{"formula": "ScGa(BO3)2", "sg": "R-3", "xc": "r2SCAN", "rms displacement at 298 K (O, c) [Å]": 0.079, "rms displacement at 298 K (O, perpendicular to c) [Å]": 0.065}
{"formula": "NaGdCl4", "sg": "P-1", "xc": "r2SCAN+rVV10", "rms displacement at 298 K (Cl, a) [Å]": 0.148, "rms displacement at 298 K (Cl, b) [Å]": 0.148, "rms displacement at 298 K (Cl, c) [Å]": 0.139}
{"formula": "PdP2", "sg": "C2/c", "xc": "r2SCAN", "rms displacement at 298 K (Pd, a) [Å]": 0.076, "rms displacement at 298 K (Pd, b) [Å]": 0.062, "rms displacement at 298 K (Pd, c) [Å]": 0.060, "rms displacement at 298 K (P, a) [Å]": 0.076, "rms displacement at 298 K (P, b) [Å]": 0.064, "rms displacement at 298 K (P, c) [Å]": 0.062}
{"formula": "TlBiSe2", "sg": "R-3m", "xc": "r2SCAN+rVV10", "rms displacement at 298 K (Tl, c) [Å]": 0.147, "rms displacement at 298 K (Tl, perpendicular to c) [Å]": 0.149, "rms displacement at 298 K (Bi, c) [Å]": 0.120, "rms displacement at 298 K (Bi, perpendicular to c) [Å]": 0.107, "rms displacement at 298 K (Se, c) [Å]": 0.108, "rms displacement at 298 K (Se, perpendicular to c) [Å]": 0.099}
{"formula": "NiPtHfO6", "sg": "P4_2nm", "xc": "r2SCAN+U", "rms displacement at 298 K (O, c) [Å]": 0.071, "rms displacement at 298 K (O, perpendicular to c) [Å]": 0.084}
{"formula": "MnTe6O13", "sg": "R-3", "xc": "r2SCAN+U", "rms displacement at 298 K (Mn, c) [Å]": 0.087, "rms displacement at 298 K (Mn, perpendicular to c) [Å]": 0.090, "rms displacement at 298 K (Te, c) [Å]": 0.085, "rms displacement at 298 K (Te, perpendicular to c) [Å]": 0.095, "rms displacement at 298 K (O, c) [Å]": 0.110, "rms displacement at 298 K (O, perpendicular to c) [Å]": 0.113}
{"formula": "CaV2(PO4)3", "sg": "C2", "xc": "r2SCAN+U", "rms displacement at 298 K (Ca, a) [Å]": 0.119, "rms displacement at 298 K (Ca, b) [Å]": 0.117, "rms displacement at 298 K (Ca, c) [Å]": 0.089, "rms displacement at 298 K (V, a) [Å]": 0.071, "rms displacement at 298 K (V, b) [Å]": 0.072, "rms displacement at 298 K (V, c) [Å]": 0.064}
{"formula": "Cd3SeS2", "sg": "Fdd2", "xc": "r2SCAN+rVV10", "rms displacement at 298 K (S, a) [Å]": 0.130, "rms displacement at 298 K (S, b) [Å]": 0.122, "rms displacement at 298 K (S, c) [Å]": 0.123}
{"formula": "In2SiS3", "sg": "P-1", "xc": "r2SCAN+rVV10", "rms displacement at 298 K (In, a) [Å]": 0.197, "rms displacement at 298 K (In, b) [Å]": 0.179, "rms displacement at 298 K (In, c) [Å]": 0.207, "rms displacement at 298 K (Si, a) [Å]": 0.129, "rms displacement at 298 K (Si, b) [Å]": 0.134, "rms displacement at 298 K (Si, c) [Å]": 0.116}
{"formula": "SnGe3", "sg": "P-4m2", "xc": "r2SCAN", "rms displacement at 298 K (Sn, c) [Å]": 0.092, "rms displacement at 298 K (Sn, perpendicular to c) [Å]": 0.096, "rms displacement at 298 K (Ge, c) [Å]": 0.093, "rms displacement at 298 K (Ge, perpendicular to c) [Å]": 0.093}
{"formula": "ZnIrTeO6", "sg": "P-31c", "xc": "r2SCAN", "rms displacement at 298 K (O, c) [Å]": 0.080, "rms displacement at 298 K (O, perpendicular to c) [Å]": 0.074}
{"formula": "Ca6Bi2AsP", "sg": "P2_1/c", "xc": "r2SCAN+rVV10", "rms displacement at 298 K (As, a) [Å]": 0.103, "rms displacement at 298 K (As, b) [Å]": 0.096, "rms displacement at 298 K (As, c) [Å]": 0.106, "rms displacement at 298 K (P, a) [Å]": 0.102, "rms displacement at 298 K (P, b) [Å]": 0.096, "rms displacement at 298 K (P, c) [Å]": 0.099}
{"formula": "Ga7S10", "sg": "R32", "xc": "r2SCAN", "rms displacement at 298 K (Ga, c) [Å]": 0.097, "rms displacement at 298 K (Ga, perpendicular to c) [Å]": 0.104, "rms displacement at 298 K (S, c) [Å]": 0.110, "rms displacement at 298 K (S, perpendicular to c) [Å]": 0.106}
{"formula": "BaNi2Si2", "sg": "Cmcm", "xc": "r2SCAN", "rms displacement at 298 K (Si, a) [Å]": 0.077, "rms displacement at 298 K (Si, b) [Å]": 0.072, "rms displacement at 298 K (Si, c) [Å]": 0.102}